Calculated properties

At the r2SCAN+rVV10 level, silicon potassium phosphorus oxide glass (Si₀.₅₄K₀.₃P₀.₁₆O₁.₆₃) (remark: a learned potential made the glass; this method failed its lab check; its conductivities tend to be low) shows a harmonic Allen-Feldman heat conductivity at 300 K of 0.562 W/m-K and a thermal diffusivity a (T = 300 K) of 0.333 mm²/s.

According to PBEsol, In₄BiTe₃ in I4/mmm has a ΔHf of -0.22 eV atom⁻¹.

According to r2SCAN+U, Bi₂₅MnO₄₀ in C2 has an electric field gradient (EFG) Vzz at manganese nuclei of 0.186 ×10²¹ V/m², an asymmetry parameter η of the Mn EFG tensor of 0.66, a size of the Mn NMR quadrupolar coupling CQ of 1.48 MHz and a position of the highest-frequency peak in the manganese NQR spectrum of 0.415 MHz.

At the HSE06 level, magnesium sulphate (MgSO₄) in I-4 shows a calculated direct gap Eg^dir of 7.49 eV and a bandgap calculated with spin–orbit coupling (SOC) of 7.49 eV.